When TlCoMnCl6 (P1) is calculated with r²SCAN+U+rVV10, the effective density of valence states at 300 K is 5e+19 per cm³, the distance to the next valence band of its spin is 0.30 eV and the distance to the valence top of the other spin is 0.01 eV.